Calculated properties

When LiCl in P63mc (-0.8% biaxial strain in the (0001) plane) is calculated with GGA-PBEsol, the softest optical mode frequency at q = 0 (negative if unstable) is 70.90 cm-1 and the mean high-frequency relative permittivity is 2.547. In the lab, unstrained LiCl (Fm-3m) shows an electronic permittivity of 2.75.
We ran SevenNet-0+D3(BJ) (machine-learned potential) on a two-dimensional crystal of ordered W0.5Mo0.5Se2 in Pm (4 layers) and found that its energy of cleavage is 0.57 J/m^2.
We ran r²SCAN on Laves phase Ni3Ti2Si and found that its ΔHf is -0.64 eV/atom.
When MgZnO2 in R-3m is calculated with PET-OMAD-S (machine-learned potential), the elastic tensor component C44 is 71.86 GPa, the Poisson's ratio (Voigt–Reuss–Hill average) is 0.286, the isotropic aggregate VP is 7.411 km s⁻¹, the S-wave velocity of the polycrystalline material is 4.056 km s⁻¹ and the Debye temperature (elastic) is 635.0 K.
When Ti in P6/mmm (at 6 GPa) is calculated with LDA, the softest optical mode frequency at q = 0 (negative if unstable) is 136.6 cm-1.
We ran r2SCAN+rVV10 on InEuBS4 in Ama2 and found that its largest atomic magnetic moment is 6.79 μ_B, its saturation magnetisation μ_0M_s is 0.00 T and its energy by which FM order is favored over the best competing order is -2 meV per magnetic atom.
We ran GGA-PBEsol on stishovite (SiO2) in P42/mnm and found that its electron band mass is 0.44 m_0. Experiment gives SiO2 (amorphous) an electron mass of 0.5 m_e (film, tunnelling effective mass, thermally grown thin oxide, Fowler-Nordheim tunnelling).
We ran r²SCAN on MnP-type PdGe in Pnma and found that its total magnetic moment per atom is 0.00 μB per atom.
When Bi3RuI2 in C2/m is calculated with r2SCAN+rVV10, the crystal density is 8.42 g/cm^3, the cohesive energy Ec is 3.07 eV/atom and the density of states at the Fermi energy is 0.185 per eV per atom.
When RuY3I3 in P2_1/m is calculated with r2SCAN+rVV10, from the Fermi surface, the average Drude plasma frequency is 0.84 eV.
We ran SevenNet-l3i5 (machine-learned potential) on PdSe in P6_3/mmc (remark: without LO-TO splitting) and found that its highest optical phonon frequency at Γ is 125 cm-1.
When Al3PAsSb in P3m1 is calculated with GGA-PBE, the calculated Eg (direct) is 0.552 eV.